Computed values

Formula	Space group	Functional	n(0)	ε∞	n at 589 nm	Δn (long-wavelength limit)	Optical anisotropy Δn (589 nm)	Direct absorption edge (α = 1 μm⁻¹) [eV]
Ba2GeTe2S2	P2_1/m	r²SCAN+rVV10 shifted to the HSE06 gap	2.49	6.20	2.75	0.256	0.481	2.33